Simulation summary

NaAu2 [Fd-3m] | r2SCAN meta-GGA | transition temperature Tc calculated with μ* set to 0.10 0.00 K | transition temperature Tc calculated with μ* set to 0.16 0.00 K
orthorhombic As1 Ir1 S1 [Pca21], at 600 K | r2SCAN meta-GGA | κ_lat (a axis) 16 W m-1 K-1 | lattice thermal conductivity along the b axis 15 W m-1 K-1 | κ_lat (c axis) 17 W m-1 K-1